Simulation summary

hafnium monosilicide (HfSi) in Fm3̄m
functional: DFT-r2SCAN
unit cell volume (Z = 4): 152.4 Å³
volume per atom: 19.05 Å³

BTaO₄ in F4̄3m
functional: DFT-PBEsol
unit cell volume (24 atoms): 439.3 Å³